DFT (r2SCAN) predicts that LiCaSb [Pnma, No. 62] has an electron density-of-states effective mass of 1.0 mₑ, a NC (300 K) of 2.7e+19 cm^-3, a gap to the next-higher conduction band of 0.00 eV, an effective mass (holes) of 0.31 mₑ, a density of states effective mass of holes of 0.37 mₑ and a VB effective density of states at 300 K of 5.5e+18 cm^-3.